First-principles data

At the DFT (r2SCAN) level, WFe2B4 (Immm) shows a heat of formation of -0.25 eV/atom.
At the DFT (r2SCAN) level, BaMgF$_{4}$ (Cmcm) shows a stiffness matrix element C$_{44}$ of 19.6 GPa, a stiffness matrix element C$_{55}$ of 57.5 GPa and a stiffness matrix element C$_{66}$ of 29.2 GPa.
At the hybrid DFT (HSE06) level, Ho$_{2}$GeO$_{5}$ (P2$_{1}$/c) (remark: 4f levels left out) shows a calculated lowest direct bandgap of 5.62 eV and a calculated E$_{g}$^SOC of 5.60 eV.
According to DFT (r2SCAN), the 99Ru Mössbauer resonance in Y$_{2}$RuPtC (P4/mmm) has an isomer shift at Ru nuclei with respect to a metallic Ru absorber of -0.03 mm/s, a signed quadrupole coupling constant (QCC) of Ru of -2.32 mm/s, a main component V$_{zz}$ of the EFG tensor at Ru of -30.0 ×10²¹ V/m² and an asymmetry parameter of the electric field gradient at Ru of 0.00.
According to DFT (PBEsol), a (10-10) thin film of Co$_{2}$Ni$_{2}$Cu (roughly 8 angstroms thick, using the ordered phase's crystallographic axes, outermost nickel atoms replaced by iridium) has a work function Φ of 4.87 eV.
At the DFT (r2SCAN) level, LaAgAu$_{2}$ (Fm-3m) shows an ω$_{p}$ of 4.96 eV, a root mean square (RMS) electron velocity on the Fermi surface of 7.77 ×10⁵ m/s and a product of resistivity and mean free path of 16.7 ×10⁻¹⁶ Ω m².
At the MGGAC level, Sc$_{2}$STe$_{2}$ (R-3m) (+1.6% biaxial strain parallel to (0001)) shows a calculated lowest direct bandgap of 1.421 eV.
According to r2SCAN+rVV10, ordered Cd$_{0.5}$Zn$_{0.5}$Te (P-4m2) has a volume per atom of 31.2 Å³ per atom.
At the r2SCAN+D3(BJ) level, HfTaTe (P4/nmm) shows a lattice parameter a of 3.590 Å, a c of 10.58 Å, a mass density of 11.87 g/cm^3, a mean nearest-neighbour distance of 2.905 Å and a mean nearest-neighbour (NN) distance of tellurium for a coordination number of 5 of 2.925 Å.
According to r2SCAN+U, AcCo$_{2}$PaO$_{6}$ (R-3) has an unsigned on-site spin magnetic moment (Co, w/ SOC) of 2.56 μ_B and a net spin moment μ$_{S}$ from a spin-orbit calculation of 5.99 μB per formula unit.
According to DFT (r2SCAN), La$_{2}$AuGa$_{3}$Al$_{4}$ (P-4m2) has a L* (CIELAB colour) of 82, an a* coordinate in CIELAB color space of 0.00, a CIE 1976 b* coordinate of 2 and a chroma C* of 2.
At the PET-OMat-S (machine-learned potential) level, CoIr5Ni3 (P31m) shows a volume per atom of 13.1 Å³ per atom.
According to DFT (r2SCAN), Ca$_{2}$NbPt$_{4}$Ge$_{3}$ (P-4m2) has an average Bader volume of Ca of 13.2 Å3, an average Bader volume of Nb of 15.2 Å3, an average Bader volume of Pt of 24.1 Å3 and an average Bader volume of Ge of 16.7 Å3.
At the r2SCAN+rVV10 level, NaCuI2Br6 (P-1) shows an E_above_hull of 75 meV/atom, a cohesive energy of 2.15 eV/atom, a mass density of 4.38 g/cm^3 and a ΔH$_{f}$ (incl. SOC) of -0.445 eV/atom.
According to DFT (r2SCAN), FeCoAlSi (Pmmm) has a stiffness matrix element C$_{11}$ of 389 GPa, a stiffness matrix element C$_{12}$ of 135 GPa, a stiffness matrix element C$_{13}$ of 136 GPa, a stiffness matrix element C$_{22}$ of 462 GPa, a stiffness matrix element C$_{23}$ of 114 GPa and a stiffness matrix element C$_{33}$ of 441 GPa.
At the r2SCAN+rVV10 with HSE06 band edges level, a vacant Cs site in vacancy-ordered layered perovskite Cs$_{3}$Bi$_{2}$Br$_{9}$ (1a site (0, 0, 0), most favorable growth conditions for the defect) (remark: further charges may be stable) shows a defect formation energy ΔH$_{D}$,q (q = -1, E$_{F}$ = E$_{V}$) of 2.23 eV.
According to r2SCAN+rVV10, a PdSe(110)/SnO$_{2}$(110) stack has a work per unit area to separate the interface into two free surfaces of 0.432 J/m², a shortest nearest-neighbor distance across the interface of 1.85 Å and an interface dipole barrier of -0.495 eV.
At the HSE06 with spin–orbit coupling level, n-type conduction in La$_{2}$Zr$_{2}$O$_{5}$Se$_{2}$ (I4/mmm) shows a peak thermoelectric power factor per relaxation time at 300 K of 7.6 ×10¹⁰ W/(m K² s), a peak thermoelectric power factor per relaxation time at 600 K of 21 ×10¹⁰ W/(m K² s) and a peak thermoelectric power factor per relaxation time at 900 K of 35 ×10¹⁰ W/(m K² s).
At the DFT (r2SCAN) level, Ba$_{2}$CuZn$_{3}$Ga$_{4}$ (P-4m2) shows a volume-normalized absorption cross section of a small nanosphere in water (400–700 nm) of 19 μm²/μm³ and a volume-normalized absorption cross section of a small nanosphere in water (700–1350 nm) of 5.5 μm²/μm³.
According to DFT (r2SCAN), NiPtGa (Pnma) has a hyperbolic spectral bandwidth Δ(ħω) of 0.00 eV and a mean imaginary dielectric constant ε₂ due to interband transitions at wavelengths of 800 to 2500 nm of 39.
According to hybrid DFT (HSE06), ReO3-type ScF$_{3}$ has a double refraction at 193 nm calculated from HSE06 hybrid-functional bands of 0.000 and a refractive index n at 193 nm from the HSE06 band structure of 1.50.
According to r2SCAN+rVV10, Au$_{2}$SbTe$_{2}$ (P-3m1) has an ω$_{p}$ of 5.22 eV, a root mean square (RMS) electron velocity on the Fermi surface of 6.97 ×10⁵ m/s, a product of resistivity and mean free path of 13.2 ×10⁻¹⁶ Ω m², a minimum plasma energy ħω_p of 5.20 eV, a maximum plasma energy ħω_p of 5.27 eV and a product of resistivity and electron mean free path along the most favourable axis of 13.2 ×10⁻¹⁶ Ω m².
According to HSE06 with spin–orbit coupling, holes in the valence band of Ag$_{2}$SeO$_{4}$ (Fddd) has a thermoelectric power at 300 K and a carrier density of 1e+18 cm⁻³ of 768 μV K⁻¹, a thermoelectric power at 300 K and a carrier density of 1e+19 cm⁻³ of 570 μV K⁻¹, a thermoelectric power at 300 K and a carrier density of 1e+20 cm⁻³ of 372 μV K⁻¹ and a thermoelectric power at 300 K and a carrier density of 1e+21 cm⁻³ of 176 μV K⁻¹.
At the r2SCAN+rVV10 level, the (0 2 1) surface plane of TiTa$_{2}$C (Cmmm) shows a work function Φ of 4.56 eV.
At the DFT (r2SCAN) level, La$_{2}$Si$_{3}$O$_{9}$ (P6$_{3}$/m) shows a c$_{v}$ at 298 K of 0.467 J/(g K).
At the DFT (r2SCAN) level, ZrTiCo (Imma) (remark: the magnetic order is undecided) shows a net magnetic moment μ of 0.00 Bohr magnetons per atom.
According to r2SCAN+rVV10, a fcc Co(110)/NiSi$_{3}$P$_{4}$(100) stack (remark: this method failed a lab check: work of separation) has a work per unit area to separate the interface into two free surfaces of 2.99 J/m².
At the DFT (r2SCAN) level, Y$_{5}$TaN$_{6}$ (C2/m) shows a stiffness matrix element C$_{46}$ of 7.8 GPa.
At the r2SCAN+rVV10 level, C$_{3}$H$_{5}$N$_{3}$O$_{2}$ (Pna2$_{1}$) shows an effective hole mass parallel to b of 3.5 m_0 and a m$_{h}$* (∥ c) of 5.2 m_0.
According to DFT (r2SCAN), NiAu$_{6}$Zn$_{2}$ (C2/m) has a real relative permittivity (n² − k²) at 633 nm of -17 and an imaginary permittivity ε″ at 633 nm of 14.
At the DFT (PBEsol) level, KGeO$_{6}$I (P312) (remark: without LO-TO splitting) shows a highest optical phonon frequency at Γ of 687 cm⁻¹.
According to hybrid DFT (HSE06), LiI·2H$_{2}$O (P-1) has a calculated lowest direct bandgap of 4.99 eV, a calculated E$_{g}$^SOC of 4.73 eV and a calculated minimum vertical band gap in the presence of SOC of 4.73 eV.